Computed values

PBEsol+SOC gives CoMnNi2 (space group I4/mmm, No. 139) a net moment per formula unit of 4.86 μB.

DFT (r2SCAN) predicts that HfO3Rb2 (space group Cmcm, No. 63) has a net moment per formula unit of 0.00 μB.

DFT (r2SCAN) gives AgIn3Sc4 (space group P4/mmm, No. 123) a net moment per formula unit of 0.00 μB.

DFT (PBE) predicts that AlCo3 (space group P-6m2, No. 187) (remark: another spin order may be lower) has a net moment per formula unit of 3.94 μB.

DFT (r2SCAN) predicts that MoO6Tc (space group Fm-3m, No. 225) has a net moment per formula unit of 0.00 μB.

DFT (r2SCAN) predicts that N2SiZr4 (space group Cmcm, No. 63) has a net moment per formula unit of 0.00 μB.

DFT-LDA predicts that NiPd2Zn (space group Pmm2, No. 25) has a net moment per formula unit of 0.29 μB.

PBE+U predicts that CsGaMnO4 (space group Imm2) (remark: another spin order may be lower) has a net moment per formula unit of 3.00 μB.

HISS gives PdNi7 (space group P-6m2) a net moment per formula unit of 6.47 μB.

DFT (r2SCAN) gives Fe4Ir15Mn (space group P4/mmm, No. 123) a net moment per formula unit of 0.00 μB.

DFT (r2SCAN) gives O12Rb2Sr2W3 (space group R-3m, No. 166) a net moment per formula unit of 0.00 μB.

DFT (r2SCAN) predicts that Cu2Sc (space group Imma, No. 74) has a net moment per formula unit of 0.00 μB.

r2SCAN+U predicts that Ba2MnO5Sc (space group Pbam, No. 55) has a net moment per formula unit of 0.00 μB.

RPBE gives Fe3Mn2 (space group Fmmm, No. 69) (remark: another spin order may be lower) a net moment per formula unit of 8.18 μB.

DFT (r2SCAN) predicts that CdNaP (space group Pnma, No. 62) has a net moment per formula unit of 0.00 μB.

DFT (r2SCAN) predicts that BN2Sm (space group R-3c, No. 167) (remark: 4f moments left out) has a net moment per formula unit of 0.00 μB.